{"compound": "rhombohedral gallium bismuth oxide (GaBiO3)", "space_group": "#161", "method": "MACE-MPA-0 (machine-learned potential)", "unit-cell volume (hexagonal axes) [Å³]": 379.2, "number of formula units Z": 6, "volume per atom [Å³]": 12.64}
{"compound": "monoclinic calcium lanthanum germanide (Ca2La3Ge5)", "space_group": "#14", "method": "DFT-r2SCAN", "unit cell volume [Å³]": 1056, "number of atoms in the cell": 40}
{"compound": "rhombohedral Hf3Mn7Fe2 intermetallic", "space_group": "#166", "method": "DFT-r2SCAN", "conventional cell volume (hexagonal axes) [Å³]": 532.1, "number of atoms in the cell": 36}
{"compound": "Y3Te2", "space_group": "Pnma", "method": "DFT-r2SCAN", "unit cell volume [Å³]": 573.8, "number of atoms in the cell": 20}
{"compound": "hexagonal niobium platinum germanide (NbPtGe)", "space_group": "#187", "method": "DFT-r2SCAN", "volume of the unit cell (3 atoms) [Å³]": 47.91, "volume per atom [Å³]": 15.97}
{"compound": "tetragonal sodium silver gallium sulfide (NaAgGa2S4)", "space_group": "#121", "method": "DFT-r2SCAN", "volume of the unit cell (Z = 2) [Å³]": 353.8, "volume per atom [Å³]": 22.11}
{"compound": "trigonal cobalt zirconium silicide (Co2ZrSi6)", "space_group": "#164", "method": "DFT-PBEsol", "unit-cell volume [Å³]": 130.1, "number of formula units Z": 1}
{"compound": "monoclinic cesium rubidium cerium fluoride (CsRb2CeF6)", "space_group": "#14", "method": "r2SCAN+U", "unit cell volume [Å³]": 467.4, "number of formula units Z": 2}
{"compound": "orthorhombic PrOs intermetallic", "space_group": "#62", "method": "DFT-r2SCAN", "unit cell volume (8 atoms) [Å³]": 207.4}
{"compound": "orthorhombic ScPt intermetallic", "space_group": "#63", "method": "DFT-PBE", "unit cell volume [Å³]": 151.0, "number of formula units Z": 4, "volume per atom [Å³]": 18.88}
{"compound": "orthorhombic lithium copper silver chloride (LiCuAg2Cl4)", "space_group": "#38", "method": "GFN1-xTB (tight binding)", "volume of the unit cell (Z = 2) [Å³]": 366.8}
{"compound": "tetragonal CuAlSi2N4", "space_group": "#82", "method": "HSEsol", "unit cell volume [Å³]": 154.4, "number of atoms in the cell": 16}
{"compound": "monoclinic AlCu11 intermetallic", "space_group": "#12", "method": "DFT-PBEsol", "conventional cell volume [Å³]": 276.8, "number of atoms in the cell": 24, "volume per atom [Å³]": 11.54}
{"compound": "B3 MgTe", "method": "DFT (LDA)", "volume of the conventional unit cell (8 atoms) [Å³]": 258.3, "volume per atom [Å³]": 32.29}
{"compound": "trigonal magnesium cadmium zinc oxide (MgCd3Zn4O8)", "space_group": "#156", "method": "MACE-MPA-0 (machine-learned potential)", "volume of the unit cell [Å³]": 223.9, "number of atoms in the cell": 16, "volume per atom [Å³]": 13.99}
{"compound": "Ho4Co7Si2", "space_group": "Pbam", "method": "DFT-PBE", "unit-cell volume (Z = 2) [Å³]": 410.0}
{"compound": "orthorhombic SnBi2Se2Te2", "space_group": "#44", "method": "DFT-PBEsol", "unit-cell volume [Å³]": 437.5, "number of atoms in the cell": 14}
{"compound": "monoclinic In2PAs", "space_group": "#8", "method": "DFT-PBE", "unit-cell volume (24 atoms) [Å³]": 672.2}
{"compound": "monoclinic silver plutonium chloride (Ag2PuCl6)", "space_group": "#12", "method": "DFT-r2SCAN", "cell volume [Å³]": 481.3, "number of atoms in the cell": 18}
{"compound": "KNbO2S", "space_group": "P4mm", "method": "MACE-MPA-0 (machine-learned potential)", "volume of the unit cell [Å³]": 97.70, "number of atoms in the cell": 5}
{"compound": "tetragonal zirconium iridium nickel silicide (Zr2IrNi3Si4)", "space_group": "#115", "method": "DFT-PBEsol", "cell volume V (10 atoms) [Å³]": 138.5, "volume per atom [Å³]": 13.85}
{"compound": "demicheleite-(I) (BiSI)", "space_group": "Pnma", "method": "DFT-PBEsol", "unit cell volume [Å³]": 359.3, "number of atoms in the cell": 12}
{"compound": "triclinic LiHCO3", "space_group": "#2", "method": "r2SCAN+rVV10", "unit cell volume [Å³]": 113.8, "number of atoms in the cell": 12, "volume per atom [Å³]": 9.480}
{"compound": "CsAg2AuS2", "space_group": "C2/c", "method": "MACE-MPA-0 (machine-learned potential)", "cell volume V [Å³]": 776.8, "number of atoms in the cell": 24, "volume per atom [Å³]": 32.37}
{"compound": "CoZnTe2", "space_group": "R3m", "method": "DFT (LDA)", "conventional cell volume (hexagonal axes, 12 atoms) [Å³]": 284.6, "volume per atom [Å³]": 23.72}
{"compound": "monoclinic platinum ruthenium nickel silicide (PtRuNi2Si4)", "space_group": "#6", "method": "PET-OMAD-S (machine-learned potential)", "unit cell volume (8 atoms) [Å³]": 104.5}
{"compound": "CaO", "space_group": "F-43m", "method": "PBEsol+D3", "unit-cell volume [Å³]": 137.6, "number of atoms in the cell": 8}
{"compound": "trigonal platinum sulfide (PtS2)", "space_group": "#164", "method": "r2SCAN+rVV10", "remark": "doubtful: it relaxed to a cell whose proportions differ from the given one's by over 8%", "volume of the unit cell [Å³]": 56.11, "number of formula units Z": 1}
{"compound": "tetragonal CaVO2H", "space_group": "#123", "method": "DFT-HSE06", "remark": "not the ground state; doubtful", "unit cell volume [Å³]": 50.73, "number of atoms in the cell": 5}
{"compound": "orthorhombic La2NiPd intermetallic", "space_group": "#38", "method": "DFT-r2SCAN", "unit cell volume (Z = 2) [Å³]": 194.1}
{"compound": "monoclinic Mn3Pd2Zn intermetallic", "space_group": "#12", "method": "DFT-r2SCAN", "unit cell volume (12 atoms) [Å³]": 178.4}
{"compound": "monoclinic Ga3Sb2P", "space_group": "#8", "method": "DFT-r2SCAN", "unit-cell volume [Å³]": 308.0, "number of formula units Z": 2}